Simulation summary

According to DFT (r2SCAN), orthorhombic CsSrHgF6 [Imma] has a conduction-band effective mass along c of 7.6 m_0 and an electron mass parallel to the a-axis of 25 m_0.

At the DFT (r2SCAN) level, tetragonal Ti2NbMn [P4/mmm] shows a perceptual lightness L* of 80, an a* of 1, a b* of -3 and a C* of 3.

According to DFT (r2SCAN), SrSbO2F [P21/m] (at 300 K) has a κph ∥ a of 1.5 W m⁻¹ K⁻¹, a lattice thermal conductivity along the b axis of 4.0 W m⁻¹ K⁻¹ and a κL,c of 2.1 W m⁻¹ K⁻¹.

At the r2SCAN+rVV10 with HSE06 band edges level, TlBr(110) with an InGaSb2(100) [zincblende (110)] overlayer shows a valence band step from TlBr to InGaSb2 of 1.86 eV and a conduction band step from TlBr to InGaSb2 of 0.118 eV.

At the DFT (r2SCAN) level, orthorhombic Y3NiN [Cmcm] shows a convex hull distance ΔE_hull of 108 meV per atom, an atomisation energy per atom of 5.19 eV/atom and a theoretical density of 5.62 g/cm^3.

At the HSE06+BSE level, monoclinic Mg2Ta2O7 [C2/m] shows a lowest direct exciton binding energy of 1.185 eV, a spectral position of the lowest-energy bright exciton of 4.471 eV and a 589 nm refractive index with excitonic contributions included of 1.974.

At the hybrid DFT (HSE06) level, a monoclinic Pt5Cu7(010) slab [C2/m] (4.0 Å film) shows an electron work function of 4.68 eV.

At the DFT-PBEsol level, Ti2TaSb [P4/mmm] (remark: without LO-TO splitting) shows an ω_max(Γ) of 256 1/cm.

At the DFT (r2SCAN) level, orthorhombic Ca2GaF7 [Pnma] shows a mean net atomic charge of Ca from Bader analysis of 1.71 e, a mean net atomic charge of Ga from Bader analysis of 2.21 e and a mean net atomic charge of F from Bader analysis of -0.80 e.

At the vdW-DF3-opt2 level, monoclinic Zn3HgS3Se [Pm] shows a directionally averaged hole effective mass (harmonic mean) of 0.212 m_0.

At the DFT (r2SCAN) level, trigonal Ra3EuTa2O9 [P-3m1] shows a volume of 15.7 Å3/atom.

According to DFT (r2SCAN), BaZnAsF [P4/nmm] has an average linear CTE at 100 K of 11.8 10⁻⁶/K, an average linear CTE at 200 K of 15.4 10⁻⁶/K, an average linear CTE at 300 K of 16.3 10⁻⁶/K, an average linear CTE at 400 K of 16.6 10⁻⁶/K, an average linear CTE at 500 K of 16.8 10⁻⁶/K and an average linear CTE at 700 K of 16.9 10⁻⁶/K.